Calculated properties

At the rev-vdW-DF2 level, PNBr₂ in Cmc2₁ shows a cell volume of 440.0 Å³, a number of formula units Z of 4 and a volume per atom of 27.50 Å³.

At the PBEsol+D3(BJ) level, lanthanum fluorosulfide (LaSF) in R3̄m shows a conventional cell volume (hexagonal axes, Z = 6) of 396.0 Å³.